Computed values

compound; space group; theory; result
V5Cr6Al; Immm, orthorhombic; r2SCAN; "hull distance 76 meV per atom; cohesive energy E_c 4.01 eV per atom; density of states at the Fermi level 0.74 per eV per atom; bare electronic specific heat coefficient γ 20.9 mJ/(mol K²); theoretical density 6.22 g/cm³"
CoRh4Al5; P4/mmm, tetragonal; r2SCAN; "hull distance 2 meV per atom; cohesive energy E_c 5.48 eV per atom; density of states at the Fermi level 0.21 per eV per atom; bare electronic specific heat coefficient γ 5.0 mJ/(mol K²); theoretical density 7.82 g/cm³"
Ca3Mg3Zn; P21/m; r2SCAN; "hull distance 97 meV per atom; cohesive energy E_c 1.90 eV per atom; density of states at the Fermi level 0.56 per eV per atom; bare electronic specific heat coefficient γ 9.24 mJ/(mol K²); theoretical density 2.13 g/cm³"
HfZrTiIn; P4/nmm, tetragonal; r2SCAN; "hull distance 52 meV per atom; cohesive energy E_c 4.96 eV per atom; density of states at the Fermi level 0.97 per eV per atom; bare electronic specific heat coefficient γ 9.12 mJ/(mol K²); theoretical density 8.58 g/cm³; heat of formation with spin-orbit effects included -0.180 eV per atom"
CaCoGe2; Cmcm, orthorhombic; r2SCAN; "hull distance 44 meV per atom; cohesive energy E_c 4.06 eV per atom; density of states at the Fermi level 0.55 per eV per atom; bare electronic specific heat coefficient γ 5.20 mJ/(mol K²); theoretical density 5.59 g/cm³"
NiSiTe; Pca2_1, orthorhombic; r2SCAN; "hull distance 220 meV per atom; cohesive energy E_c 3.97 eV per atom; density of states at the Fermi level 0.12 per eV per atom; bare electronic specific heat coefficient γ 0.87 mJ/(mol K²); theoretical density 6.72 g/cm³; heat of formation with spin-orbit effects included -0.097 eV per atom"
LaSc2Ga4; Immm, orthorhombic; r2SCAN; "hull distance 44 meV per atom; cohesive energy E_c 4.03 eV per atom; density of states at the Fermi level 0.59 per eV per atom; bare electronic specific heat coefficient γ 9.66 mJ/(mol K²); theoretical density 5.54 g/cm³"
Sr2PdAu3As4; P-4m2; r2SCAN; "hull distance 127 meV per atom; cohesive energy E_c 3.56 eV per atom; density of states at the Fermi level 0.37 per eV per atom; bare electronic specific heat coefficient γ 8.8 mJ/(mol K²); theoretical density 8.99 g/cm³; heat of formation with spin-orbit effects included -0.623 eV per atom"
LaYPt4Sn2; P-6m2, hexagonal; r2SCAN; "hull distance 39 meV per atom; cohesive energy E_c 5.70 eV per atom; density of states at the Fermi level 0.47 per eV per atom; bare electronic specific heat coefficient γ 8.96 mJ/(mol K²); theoretical density 12.23 g/cm³; heat of formation with spin-orbit effects included -1.004 eV per atom"
Y4SnPSe2; P2/m, monoclinic; r2SCAN+rVV10; "hull distance 44 meV per atom; cohesive energy E_c 5.47 eV per atom; density of states at the Fermi level 0.25 per eV per atom; bare electronic specific heat coefficient γ 4.72 mJ/(mol K²); theoretical density 5.48 g/cm³; heat of formation with spin-orbit effects included -1.745 eV per atom"
Sc2Mg5Zr; I4/mmm, tetragonal; r2SCAN; "hull distance 59 meV per atom; cohesive energy E_c 2.77 eV per atom; density of states at the Fermi level 0.52 per eV per atom; bare electronic specific heat coefficient γ 9.76 mJ/(mol K²); theoretical density 2.79 g/cm³"
Y6P2Te3Se; C2/m; r2SCAN+rVV10; "hull distance 8 meV per atom; cohesive energy E_c 5.45 eV per atom; density of states at the Fermi level 0.32 per eV per atom; bare electronic specific heat coefficient γ 9.0 mJ/(mol K²); theoretical density 5.65 g/cm³; heat of formation with spin-orbit effects included -1.829 eV per atom"